First-principles data

compound, symmetry, theory, remark, result
Y2Pd5Ga5, Pmmm, r²SCAN, -, bulk modulus 125 GPa
Y₃Pd₃In₂Sn, Amm2, r²SCAN, -, mean Bader charge (Y) 1.69 e; mean Bader charge (Pd) -1.39 e; mean Bader charge (In) -0.26 e; mean Bader charge (Sn) -0.36 e
InGe₂SbSe₅, P3m1, rVV10, -, lowest optical phonon at the zone centre (negative if imaginary) 29.56 cm⁻¹
ordered SiTe₁.₅S₀.₅, Cm, r2SCAN + spin-orbit coupling, "The undoped crystal's own electrons and holes change the coefficient by 10 μV/K or more up to 10¹⁹ per cm³ at 900 K, and the second set's often at heavier doping and lower temperature too. Those values hang on the gap, and on giving electrons and holes the same relaxation time. r2SCAN usually makes a gap too narrow. HSE06 gives these bands a gap of 1.38 eV", undoped Seebeck coefficient with scattering by density of states (600 K) -762 μV/K; undoped Seebeck coefficient with scattering by density of states (900 K) -525 μV/K
ScZr₃C₂S₂, P3m1, r²SCAN, -, states at the Fermi level 0.38 per eV per atom
a-Ga₀.₃Ge₀.₁Te₀.₄₄Se₀.₁₆, -, r2SCAN+rVV10, a learned potential made the glass, density 5.20 g/cm³
TlAgIn₂Cl₈, R-3, r2SCAN+rVV10, -, hole mass (in the ab plane) 9.5 m_e; hole mass (along c) 29 m_e
Bi2SiO5, Cmc21, r²SCAN, without LO-TO splitting, highest zone-center phonon frequency 1032 cm-1